Simulation summary

When In0.9375Ga0.0625As0.5P0.5/In0.75Ga0.25As0.5P0.5 on InP(001) is calculated with HSE06 + SOC, the barrier height for electrons going from the first layer to the second layer is 0.0526 eV, the barrier height for holes going from the first layer to the second layer is 0.0536 eV, the computed energy gap of the first layer is 0.854 eV and the computed energy gap of the second layer is 0.960 eV.
We ran LDA on BaYTe2F (P4/mmm) and found that its volume is 30 A^3/atom.
When free carriers (electrons) in ordered SrSe0.8S0.2 (I4/mmm) is calculated with HSE06 + SOC, the peak relaxation-time-normalized power factor at 300 K is 10 ×10¹⁰ W/(m K² s), the peak relaxation-time-normalized power factor at 600 K is 27 ×10¹⁰ W/(m K² s) and the peak relaxation-time-normalized power factor at 900 K is 50 ×10¹⁰ W/(m K² s).
When Y4PdZn2Al (R-3m) is calculated with r²SCAN, the ρ × λ (worst axis) is 21.3 ×10⁻¹⁶ Ω m².
We ran r2SCAN+rVV10 on PaNd2Cs2Se6 (C2/m) and found that its local magnetic moment on Pa excluding 4f moments is 0.96 Bohr magnetons.
We ran r²SCAN on tetragonal dimanganese antimonide and found that its L* (CIELAB colour) is 73, its redness (a*) is 0.00, its CIELAB yellow-blue coordinate b* is 3 and its chroma C* is 3.
When CrPd4Pt (Pmmm) is calculated with r²SCAN, the density of states at the Fermi level with spin-orbit coupling is 1.35 per eV per atom.
We ran r2SCAN+rVV10 on tetragonal LaOCl (001) on top of fcc Pd (100) (remark: this method missed its lab check) and found that its film's out-of-plane static permittivity is 10.5.
When NiRb2HCl6 (C2/m) is calculated with r2SCAN+U+rVV10 shifted to the HSE06 gap, the long-wavelength limit of the optical refractive index n_∞ is 2.01, the ion-clamped dielectric constant is 4.03, the real refractive index (589 nm) is 2.53, the birefringence in the long-wavelength limit is 0.166, the birefringence Δn at 589 nm is 0.628 and the absorption threshold for vertical transitions at α = 1 μm⁻¹ is 2.09 eV.
We ran r2SCAN+rVV10 on HfCdCl6 (P-31c) and found that its Cl-site V_zz is -6.77 ×10²¹ V/m², its asymmetry parameter η of the Cl EFG tensor is 0.46, its magnitude of C_Q(Cl) is 13.4 MHz and its highest ν_NQR(Cl) is 6.92 MHz.
We ran r2SCAN, intrinsic part, bands filled at 300 K on Hf8C3N4 (C2/m) and found that its collinear spin Hall conductivity from r2SCAN with spins parallel to the spin current is 164 ħ/e S/cm and its spin-Hall conductivity (SHC) at the r²SCAN level is -523 ħ/e S/cm.
We ran r²SCAN on Cd5ZnNi4Pd2 (I4/mmm) (external pressure of 6 GPa) and found that its softest optical mode frequency at q = 0 (negative if unstable) is 81.48 cm-1.
When Mn9Ta2Sc (R-3m) is calculated with r²SCAN, the maximum sphere-projected spin moment is 3.36 Bohr magnetons.
When CaIn3Sn (Cmcm) is calculated with r²SCAN, the width of the photon-energy range with hyperbolic dispersion is 0.00 eV and the average interband contribution to Im(ε) in the 800–2500 nm range is 60.
We ran r2SCAN+rVV10 with HSE06 band edges on tetragonal BiOF (001) with a monoclinic SrGeO3 (11-1) overlayer and found that its barrier height for holes going from the film to the substrate is -0.604 eV and its barrier height for electrons going from the substrate to the film is 0.462 eV.
When ordered Sr2In0.5Ga0.5 (P-1) is calculated with r²SCAN, the number of electrons in occupied 4p states per Ga atom is 3.2 and the E_F-referenced center of mass of the occupied Ga 4p partial DOS is -1.14 eV.
We ran HSE06 on C10H20O2 (P21) and found that its computed lowest direct bandgap is 7.22 eV and its computed band gap with SOC is 7.22 eV.
We ran r2SCAN+U on K2Pu3O14Se2 (P-1) and found that its shortest Se–O distance is 1.69 angstrom, its shortest Pu–O distance is 1.76 angstrom and its shortest K–O distance is 2.75 angstrom.
We ran GGA-PBEsol on LuBa2AsO6 (Fm-3m) and found that its ε(0) is 20.
We ran HSE12 on the (311) surface of PtIn2 (Fm-3m) (9.6 Å film) and found that its computed bandgap is 0.0 eV.
When YHOSe (P21/m) (-1.5% equibiaxial strain in (001)) is calculated with GGA-PBEsol (remark: without LO-TO splitting), the highest phonon wavenumber at q = 0 (without LO–TO splitting) is 3453 cm-1.
We ran HSE06 + SOC on GeIr2Se5 (P2/m) and found that its undoped Seebeck coefficient at 900 K is -256 μV K⁻¹.
We ran r2SCAN+rVV10 on bcc Li (111) on top of hexagonal WSe2 (0001) (remark: this method failed a lab check: work of separation) and found that its interface separation energy is 0.60 J m⁻².
When C5H8N4O3 (P21) is calculated with r2SCAN+rVV10, the computed lowest direct bandgap is 3.03 eV.
When lithium yttrium bromide (Li3YBr6) (C2) is calculated with r2SCAN+rVV10 shifted to the HSE06 gap, the absorption threshold for vertical transitions at α = 1 μm⁻¹ is 5.58 eV, the computed absorption onset relative to the band gap is 0.25 eV, the absorption threshold for vertical transitions at α = 10 μm⁻¹ is 5.75 eV, the direct absorption coefficient at 589 nm is 0.00 per μm and the photovoltaic efficiency limit of a 0.5 μm film from direct optical transitions is 0.0 %.
We ran r²SCAN on In2Ag2Pd2ZrMg (P-4m2) and found that its Zr 4d projected DOS at the Fermi level (states/eV per Zr atom) is 0.97, its Pd 4d projected DOS at the Fermi level (states/eV per Pd atom) is 0.18, its Ag 4d projected DOS at the Fermi level (states/eV per Ag atom) is 0.055, its In 5s projected DOS at the Fermi level (states/eV per In atom) is 0.030 and its In 5p projected DOS at the Fermi level (states/eV per In atom) is 0.39.
We ran r2SCAN+D3 on Na2MgC2O6 (R-3) and found that its formation energy from the elements is -2.1 eV per atom.
When F on O's site next to S on O's site in monoclinic HfO2 (P21/c) is calculated with r²SCAN (remark: F_O–S_O(+5) may not be converged; a level of F_O–S_O may be missing), the pairing energy for (F_{O}-S_{O})^••••• formed from F_{O}^• + S_{O}^•••• (> 0 is attractive) is -0.57 eV.
We ran HSE06 on MnP3O9 (Cc) and found that its computed lowest direct bandgap is 3.51 eV.
We ran r2SCAN+rVV10 on amorphous Ge18Te52S30 (remark: a learned potential made the glass; the alloy has partly unmixed) and found that its mass per unit volume is 4.59 g/cm³.
When NiScP (Pnma) is calculated with r²SCAN, the ρ × λ (worst axis) is 439 ×10⁻¹⁶ Ω m².
When PbGd2I2 (P-3m1) is calculated with r2SCAN+rVV10, the number of electrons in occupied 6s states per Pb atom is 1.4, the centroid of the occupied Pb 6s PDOS (E_VBM = 0) is -8.36 eV, the number of electrons in occupied 6p states per Pb atom is 3.2, the centroid of the occupied Pb 6p PDOS (E_VBM = 0) is -1.27 eV, the number of electrons in occupied 5d states per Gd atom is 1.9 and the number of electrons in occupied 4f states per Gd atom is 7.1.